First-principles data

## ZrTiO₄ (space group No. 113)
PET-OMat-S (machine-learned potential) results
cell volume (12 atoms): 142.4 Å³

## CaPb₃Se₄ (space group No. 65)
PBEsol results
cell volume (16 atoms): 445.2 Å³

## MgTiRuPt (space group No. 216)
r²SCAN results
cell volume (Z = 4): 236.2 Å³
volume per atom: 14.76 Å³

## Mg₂₇PtSe₂₆ (space group No. 216)
HSEsol results
cell volume: 5586 Å³
number of formula units Z: 4

## BaFeSb₂O₆ (space group No. 146)
PBEsol results
cell volume (hexagonal axes): 475.0 Å³
number of atoms in the cell: 30

## Te (space group No. 69)
optB86b-vdW results
cell volume (8 atoms): 248.3 Å³

## TaWCN (space group R3m)
LAK results
cell volume (hexagonal axes, Z = 3): 132.7 Å³

## BaCa2S3 (space group Immm)
PET-OMat-S (machine-learned potential) results
cell volume (12 atoms): 335.8 Å³
volume per atom: 27.98 Å³